| formula | symmetry | method | result |
|---|---|---|---|
| trigonal Cu2GdLiAs2 | P-3m1 | r2SCAN | energy above hull 0.0 meV/atom; cohesive energy 4.00 eV/atom; states at Fermi level 0.04 per eV per atom; unenhanced Sommerfeld coefficient 0.60 mJ/(mol K²); density 7.37 g/cm³ |
| orthorhombic Al4Au2Ba | Pnma | r2SCAN | energy above hull 0.0 meV/atom; cohesive energy 3.87 eV/atom; states at Fermi level 0.30 per eV per atom; unenhanced Sommerfeld coefficient 4.90 mJ/(mol K²); density 7.25 g/cm³; formation energy with spin-orbit coupling -0.582 eV/atom |